DFT results

According to RPBE, the (011) surface of TiMoAs2 (space group Pmc21) has an adsorption energy of H by RPBE of -0.87 eV.
According to RPBE, the (112) facet of ordered Cu3Ga0.5Al0.5 (space group No. 123) has an adsorption energy of H by RPBE of -0.13 eV, an adsorption energy of CH3 by RPBE of 1.11 eV and an adsorption energy of H less that of CH3 by RPBE of -1.24 eV.
At the RPBE level, the (10-10) facet of titanium manganese arsenide (TiMnAs2) (space group No. 164) shows an adsorption energy of H by RPBE of 0.00 eV.
At the RPBE level, the (111) facet of neptunium gallium silicide (NpGa2Si) (space group No. 123) shows an adsorption energy of H by RPBE of -0.09 eV, an adsorption energy of CO by RPBE of -0.80 eV and an adsorption energy of H less that of CO by RPBE of 0.72 eV.
At the RPBE level, the (013) facet of Mg-Hg compound Mg2Hg (space group No. 62) shows an adsorption energy of H by RPBE of -0.10 eV, an adsorption energy of CO by RPBE of -0.18 eV and an adsorption energy of H less that of CO by RPBE of 0.08 eV.
At the RPBE level, the (001) facet of neptunium ruthenium silicide (NpRu2Si2) (space group No. 139) shows an adsorption energy of H by RPBE of 0.22 eV, an adsorption energy of CO by RPBE of -1.09 eV and an adsorption energy of H less that of CO by RPBE of 1.30 eV.
At the RPBE level, the (100) facet of palladium bismuth phosphide (Pd3Bi2P) (space group No. 36) shows an adsorption energy of H by RPBE of 0.33 eV, an adsorption energy of O by RPBE of 1.63 eV and an adsorption energy of H less that of O by RPBE of -1.30 eV.
According to RPBE, the (100) facet of B19 MoIr has an adsorption energy of H by RPBE of -0.67 eV, an adsorption energy of CO by RPBE of -1.77 eV and an adsorption energy of H less that of CO by RPBE of 1.10 eV.
According to RPBE, the (100) facet of Pt-Pb compound PtPb2 (space group No. 140) has an adsorption energy of H by RPBE of 0.09 eV.
At the RPBE level, the (110) facet of thorium uranium arsenide (ThUAs2) (space group No. 123) shows an adsorption energy of H by RPBE of 0.54 eV.
At the RPBE level, the (100) facet of nickel monophosphide (NiP) (space group No. 36) shows an adsorption energy of H by RPBE of -0.04 eV, an adsorption energy of CH3 by RPBE of 0.71 eV and an adsorption energy of H less that of CH3 by RPBE of -0.75 eV.